Task: estimate the DFT (PBEsol) result for bcc Ba (uniaxially strained by -2.4% along [111]).
Answer: DOS near EF (about ±0.2 eV) 1.218 states/eV per atom, avg. Fermi velocity vF 4.000 10⁵ m/s, Drude ħω_p (rms average over x, y and z) 3.109 eV, Drude plasma frequency for light polarized in the basal plane 3.123 eV, c-axis unscreened plasma energy 3.081 eV and ρ0λ averaged over transport directions 21.93 10⁻¹⁶ Ω m²

Q: What does DFT (PBE) give for a (0 0 1)-oriented Ta₂VC₃ surface in Immm (slab thickness = 4.7 Å)?
A: The DOS near EF (about ±0.2 eV) is 0.754 states/eV per atom.